First-principles data

tetragonal intermetallic Sc2Zr2Ag (No. 139)
functional: r2SCAN
electron population outside the atomic regions per formula unit: 0.02